{"compound": "Ge2Y", "space_group": "No. 191", "method": "r2SCAN", "net magnetic moment [μB/formula unit]": 0.00}
{"compound": "gamma′-GaNi3", "method": "r²SCAN+rVV10", "total magnetic moment per formula unit [μB]": 0.95}